Calculated properties

formula, symmetry, theory, result
Rb2NaRuF6, Fm-3m, r2SCAN, main component V_zz of the EFG tensor at Rb 0.94 ×10²¹ V/m²; EFG asymmetry parameter η at the Rb site 0.00; magnitude of the Rb quadrupole coupling constant 3.03 MHz; highest Rb NQR frequency 1.51 MHz; main component V_zz of the EFG tensor at Na -0.196 ×10²¹ V/m²; EFG asymmetry parameter η at the Na site 0.02
Sc3MgO, Pmmm, r2SCAN, main component V_zz of the EFG tensor at Mg 1.52 ×10²¹ V/m²; EFG asymmetry parameter η at the Mg site 0.39; magnitude of the Mg quadrupole coupling constant 7.30 MHz; highest Mg NQR frequency 2.13 MHz; main component V_zz of the EFG tensor at O -2.44 ×10²¹ V/m²; EFG asymmetry parameter η at the O site 0.31
Cs4HfSe4, I-42m, r²SCAN+rVV10, main component V_zz of the EFG tensor at Cs 5.75 ×10²¹ V/m²; EFG asymmetry parameter η at the Cs site 0.11; magnitude of the Cs quadrupole coupling constant 0.477 MHz; highest Cs NQR frequency 0.102 MHz; main component V_zz of the EFG tensor at Hf -1.23 ×10²¹ V/m²; EFG asymmetry parameter η at the Hf site 0.00
C8H14N4O, P-1, r²SCAN+rVV10, main component V_zz of the EFG tensor at O -12.7 ×10²¹ V/m²; EFG asymmetry parameter η at the O site 0.59; magnitude of the O quadrupole coupling constant 7.88 MHz; highest O NQR frequency 2.23 MHz
monoclinic Ca4CuAg, "C2/c, No. 15", r2SCAN, main component V_zz of the EFG tensor at Cu 1.88 ×10²¹ V/m²; EFG asymmetry parameter η at the Cu site 0.59; magnitude of the Cu quadrupole coupling constant 9.98 MHz; highest Cu NQR frequency 5.27 MHz; main component V_zz of the EFG tensor at Ag 1.23 ×10²¹ V/m²; EFG asymmetry parameter η at the Ag site 0.21
hexagonal Zr3In3Al2, "P-62m, No. 189", r2SCAN, main component V_zz of the EFG tensor at Zr -11.5 ×10²¹ V/m²; EFG asymmetry parameter η at the Zr site 0.30; magnitude of the Zr quadrupole coupling constant 49.0 MHz; highest Zr NQR frequency 14.4 MHz; main component V_zz of the EFG tensor at In -8.11 ×10²¹ V/m²; EFG asymmetry parameter η at the In site 0.12
Ca2RuOsO6, P21/m, r2SCAN, main component V_zz of the EFG tensor at Ru 2.62 ×10²¹ V/m²; magnitude of the Ru quadrupole coupling constant 29.1 MHz; highest Ru NQR frequency 8.46 MHz
tetragonal La2Pd4CuSn3, "P-4m2, No. 115", r2SCAN, main component V_zz of the EFG tensor at La -2.89 ×10²¹ V/m²; EFG asymmetry parameter η at the La site 0.37; magnitude of the La quadrupole coupling constant 14.4 MHz; highest La NQR frequency 3.04 MHz; main component V_zz of the EFG tensor at Cu 3.80 ×10²¹ V/m²; EFG asymmetry parameter η at the Cu site 0.00
C24H16CuF6O4, P-1, r²SCAN+rVV10, main component V_zz of the EFG tensor at Cu 4.55 ×10²¹ V/m²; EFG asymmetry parameter η at the Cu site 0.78; magnitude of the Cu quadrupole coupling constant 24.2 MHz; highest Cu NQR frequency 13.3 MHz
monoclinic NiSnSbO6, "C2/c, No. 15", r²SCAN+U, main component V_zz of the EFG tensor at Sb -7.18 ×10²¹ V/m²; EFG asymmetry parameter η at the Sb site 0.90; magnitude of the Sb quadrupole coupling constant 94.3 MHz; highest Sb NQR frequency 25.4 MHz
tetragonal Sc2CuGa2, "P4/mbm, No. 127", r2SCAN, main component V_zz of the EFG tensor at Sc -2.71 ×10²¹ V/m²; EFG asymmetry parameter η at the Sc site 0.33; magnitude of the Sc quadrupole coupling constant 14.4 MHz; highest Sc NQR frequency 3.05 MHz; main component V_zz of the EFG tensor at Cu -0.60 ×10²¹ V/m²; EFG asymmetry parameter η at the Cu site 0.00
monoclinic Na2Er2B2TeO10, "P21/c, No. 14", r2SCAN, main component V_zz of the EFG tensor at Na -1.03 ×10²¹ V/m²; EFG asymmetry parameter η at the Na site 0.30; magnitude of the Na quadrupole coupling constant 2.59 MHz; highest Na NQR frequency 1.31 MHz; main component V_zz of the EFG tensor at B 2.68 ×10²¹ V/m²; EFG asymmetry parameter η at the B site 0.42